Computed values

We ran DFT (r2SCAN) on BaPd4Sb3 (space group Cmcm) and found that its unit cell volume (32 atoms) is 767.4 Å³ and its volume per atom is 23.98 Å³.

When monoclinic AgAl (space group Pm, #6) is calculated with DFT (r2SCAN), the unit cell volume is 131.3 Å³ and the number of atoms in the cell is 8.

We ran DFT (r2SCAN) on orthorhombic Fe₂AlB₂ (space group Pbam, #55) and found that its unit cell volume is 178.0 Å³ and its number of atoms in the cell is 20.

We ran DFT (PBEsol) on tetragonal InLiO (space group P4/mmm, #123) and found that its unit-cell volume (Z = 1) is 39.53 Å³.

When hexagonal Ti₂Mn₃Co (space group P6₃/mmc, #194) is calculated with DFT (r2SCAN), the volume of the conventional unit cell is 171.0 Å³ and the number of formula units Z is 2.

We ran r²SCAN+U on monoclinic Cu₂NiSiO₅ (space group C2/m, #12) and found that its unit cell volume is 405.0 Å³ and its number of formula units Z is 4.

We ran PET-OMAD-S (machine-learned potential) on tetragonal NaH₃ZnO₃ (space group P4₂bc, #106) and found that its unit cell volume is 606.0 Å³, its number of atoms in the cell is 64 and its volume per atom is 9.469 Å³.

We ran PET-MAD-S 1.6 (machine-learned potential) on MoN (space group I4/mmm) and found that its volume of the conventional unit cell is 92.82 Å³ and its number of atoms in the cell is 8.

When monoclinic TaNb₃V (space group C2/m, #12) is calculated with DFT (r2SCAN), the cell volume (Z = 4) is 347.4 Å³ and the volume per atom is 17.37 Å³.

When trigonal ZrSnS₃Se (space group P3m1, #156) is calculated with rVV10, the unit cell volume is 145.5 Å³, the number of formula units Z is 1 and the volume per atom is 24.25 Å³.

When Mg4Pt5ZnGe5 (space group I-4) is calculated with DFT (r2SCAN), the unit cell volume is 543.9 Å³ and the number of atoms in the cell is 30.

We ran PET-OMAD-S (machine-learned potential) on tetragonal ordered Ga₀.₈Al₀.₂As (space group I4̄m2, #119) and found that its unit cell volume is 455.2 Å³ and its number of atoms in the cell is 20.